First-principles data

compound  space group  theory  unit-cell volume (Z = 2) [Å³]  volume per atom [Å³]
SrMg5Te6  #12  HSE06 hybrid DFT  669.7  27.91